Simulation summary

Rb4KF5 in I4/m / r²SCAN / splitting of the top two valence bands: 0.00 eV
Ce2LiRb3S6 in C2/m, monoclinic / r2SCAN+rVV10 / splitting of the top two valence bands: 0.00 eV
K2Na(CO3)(HCO3)·2H2O in Pnma, orthorhombic / r2SCAN+rVV10 / splitting of the top two valence bands: 0.00 eV
MgCdS2 in C2/m / r²SCAN / splitting of the top two valence bands: 0.27 eV
Lu2Te3 in Fddd, orthorhombic / r2SCAN+rVV10 / splitting of the top two valence bands: 0.00 eV
BaAg2Se2 in I41/amd / r2SCAN+rVV10 / splitting of the top two valence bands: 0.00 eV
BaAgCs2Br5 in Cmc2_1, orthorhombic / r2SCAN+rVV10 / splitting of the top two valence bands: 0.06 eV
Mg4SnSi in R-3m / r²SCAN / splitting of the top two valence bands: 0.00 eV
MgSe2O7 in P-1 / r²SCAN / splitting of the top two valence bands: 0.01 eV
AcIF2 in P-3m1, trigonal / r2SCAN+rVV10 / splitting of the top two valence bands: 0.00 eV
Ta2Ca3O8 in C2/c, monoclinic / r²SCAN / splitting of the top two valence bands: 0.18 eV
DyCuOSe in P4/nmm / r²SCAN / splitting of the top two valence bands: 0.00 eV
Cu2NaSbCl6 in R-3, rhombohedral / r2SCAN+rVV10 / splitting of the top two valence bands: 0.00 eV
CH2O2·HF in Pnma, orthorhombic / r2SCAN+rVV10 / splitting of the top two valence bands: 0.00 eV
BaAu2SnSeS3 in P1 / r2SCAN+rVV10 / splitting of the top two valence bands: 1.25 eV
Rb3P11 in Pbcn, orthorhombic / r2SCAN+rVV10 / splitting of the top two valence bands: 0.00 eV